MgCdS₂ [P4̄m2]; HSE06@PBE; calculated smallest direct gap 3.113 eV
orthorhombic EuHfO₃; the free ion's multiplets; free f ion's effective moment at 300 K 7.9 μB
WCoB [Pnma], compare: mixture; PBEsol against the same mixture; energy in PBEsol above the mixture of its competing phases -67 meV per atom
Ba₃SnS₄ [R3m]; r2SCAN; electronic permittivity 5.25; lowest optical vibration at Γ 51 cm⁻¹; highest vibration at Γ, with the longitudinal shift 270 cm⁻¹; mean frequency of the polar vibrations 112 cm⁻¹